First-principles data

Within DFT (r2SCAN), Ca1 Ge2 Ru2 Sr1 (space group P4mm, tetragonal) is found to have a shear modulus of 37.9 GPa, an elastic modulus (E) of 93.3 GPa, a Poisson's ratio ν of 0.23, a density ρ of 5.99 g cm⁻³, a hydrostatic bulk modulus of 50.7 GPa and a universal anisotropy index A^U of 1.5.

Within DFT (r2SCAN), B2 Ba1 O6 Zn2 (space group P212121, orthorhombic) is found to have a shear modulus of 24.8 GPa, an elastic modulus (E) of 67.1 GPa, a Poisson's ratio ν of 0.36, a density ρ of 4.61 g cm⁻³, a hydrostatic bulk modulus of 73.3 GPa and a universal anisotropy index A^U of 1.6.